DFT results

[r2SCAN+rVV10] C₅H₄ClIN₄O in No. 14: 2p orbital population per C atom (occupied states) = 2.3, centroid of the occupied C 2p PDOS (E_VBM = 0) = -5.89 eV, 1s orbital population per H atom (occupied states) = 0.5, centroid of the occupied H 1s PDOS (E_VBM = 0) = -7.40 eV, 2p orbital population per O atom (occupied states) = 5.0, centroid of the occupied O 2p PDOS (E_VBM = 0) = -4.15 eV
[r2SCAN+rVV10] AgInSe₂ in No. 166: total magnetic moment per atom = 0.00 Bohr magnetons per atom
[r2SCAN+rVV10] Bi₂Cd₂Ga₂In₂Mn₃Te₈ in No. 25: compression modulus = 35 GPa
[r2SCAN+rVV10] C₁₄H₁₀Cl₄ in No. 4: shear modulus of elasticity = 4.2 GPa, tensile modulus = 11.1 GPa, Poisson's ratio σ = 0.32, crystallographic density Dx = 1.63 g/cm^3, bulk modulus B = 10.3 GPa, universal anisotropy index A^U = 1.6
[r2SCAN-L] Pd2CuAl3 in P-3m1: DOS near EF (about ±0.2 eV) = 0.218 states/eV per atom
[r²SCAN] AsGe₂S₃Sc₆ in No. 12 (remark: metallic, and in good metals electrons carry most of the heat): B/G ratio = 1.48, longitudinal elastic wave velocity (vl) = 6.37 km s⁻¹, shear-wave speed cs = 3.80 km s⁻¹, Debye sound velocity vD = 4.21 km s⁻¹, Debye temperature = 466 K, amorphous limit of the lattice thermal conductivity = 1.1 W m⁻¹ K⁻¹
[GGA-PBEsol] B₄Nb₃ in No. 71, biaxial ε∥ = -0.8%, (100) plane: frequency of the lowest Γ-point optical mode (negative values denote imaginary frequencies) = 201.2 cm⁻¹
[r²SCAN] B₅KO₉Sr in No. 14: r2SCAN band gap without spin-orbit coupling = 5.78 eV
[r²SCAN] Ga₄Ti₂Y in No. 139: interband contribution to ε2 at 3 eV = 13, interband contribution to ε2 at 5 eV = 13
[r²SCAN] Mg₃Si₂Sr in No. 12, T = 300 K: median mean free path of heat carriers = 33 nm, median vg of heat-carrying phonons = 3.3 km s⁻¹, median relaxation time of heat-carrying phonons = 9.5 ps
[r2SCAN+rVV10] Bi₂Ca₃F in No. 62: heat of formation = -1.81 eV per atom
[r²SCAN] La2Mn4AlGa3C2 in I4mm (remark: doubtful: the reference from which the result counts may be unsound): mixing enthalpy with respect to P4/mmm LaMn₂Al₂C and P4/mmm LaMn₂Ga₂C = -9.842 meV/atom
[r²SCAN] AuGaS₂ in No. 122: volume per atom = 21.1 Å3/atom
[HSE06 with r2SCAN's spin-orbit shift] SnSb₂Te₄/WS₂ vdW heterojunction: calculated energy gap of WS₂ = 2.04 eV, calculated energy gap of SnSb₂Te₄ = 0.585 eV
[r2SCAN + spin-orbit coupling] AuCoCuLa₂ in No. 63: spin magnetization = 0.10 T
[r²SCAN] Ga₅NbRh₄ in No. 123: Nb 4d contribution to N(EF) in states per eV per Nb atom = 0.66, Rh 4d contribution to N(EF) in states per eV per Rh atom = 0.35, Ga 4s contribution to N(EF) in states per eV per Ga atom = 0.034, Ga 4p contribution to N(EF) in states per eV per Ga atom = 0.13
[r²SCAN] CuNiPt in No. 129: unscreened Drude ħω_p = 6.20 eV, lowest principal unscreened plasma frequency = 5.65 eV, −ε′/ε″ (633 nm) = 0.68, fraction of incident sunlight absorbed by an opaque specimen = 28 %, visible transmittance T_vis at a film thickness of 10 nm = 23 %, energy width ΔE of the hyperbolic window = 0.00 eV
[r²SCAN] AgPt₂Ti₂ in No. 127: 450 nm reflectance = 43 %, 550 nm reflectance = 53 %, 633 nm reflectance = 54 %, 650 nm reflectance = 54 %
[r2SCAN + spin-orbit coupling] OsPS in No. 14, electrons (remark: The undoped crystal's own electrons and holes change the coefficient by 10 μV/K or more up to 10¹⁹ per cm³ at 900 K, and the second set's often at heavier doping and lower temperature too. Those values hang on the gap, and on giving electrons and holes the same relaxation time. r2SCAN usually makes a gap too narrow. HSE06 gives these bands a gap of 1.56 eV): Seebeck coefficient S at T = 300 K and doping concentration 1e+18 cm⁻³ = -540 uV/K, Seebeck coefficient S at T = 300 K and doping concentration 1e+19 cm⁻³ = -344 uV/K, Seebeck coefficient S at T = 300 K and doping concentration 1e+20 cm⁻³ = -169 uV/K, Seebeck coefficient S at T = 300 K and doping concentration 1e+21 cm⁻³ = -71 uV/K
[r²SCAN] cubic O₇Pb₂Sb₂: avg. Bader vol. (Pb) = 19.9 Å³, avg. Bader vol. (Sb) = 9.4 Å³, avg. Bader vol. (O) = 13.6 Å³
[r²SCAN] AlGdNi in No. 189: Drude plasma energy ħΩ_p = 3.22 eV, Fermi velocity vF (rms) = 3.41 ×10⁵ m/s, ρ0λ product = 17.5 ×10⁻¹⁶ Ω m², min. plasma freq. = 2.44 eV, maximum Drude plasma frequency = 4.39 eV, product of bulk resistivity and mean free path (ρ0λ) along the optimal axis = 9.66 ×10⁻¹⁶ Ω m²
[r²SCAN] In2B2As3Sb in Fmm2, at 0.5 GPa: maximum first-shell bond length around boron = 2.367 angstrom, relative volume change = -0.667 %
[HSE06] Ba2BN2Cl in I4132: calculated smallest direct band-gap energy Eg,dir = 3.92 eV, calculated band gap including spin-orbit coupling = 3.90 eV
[r²SCAN] Au₂C₂Fe₃Mn in No. 6: DOS near EF (about ±0.4 eV) = 0.551 states/eV per atom, spin polarisation in the vicinity of the Fermi level = -57.84 %, maximum zone-centre vibrational frequency of the computational cell = 649.8 cm⁻¹, largest atomic spin magnetic moment = 2.766 Bohr magnetons, mixing enthalpy with respect to R3̄m Mn₂AuC and R3̄m Fe₂AuC = 4.907 meV/atom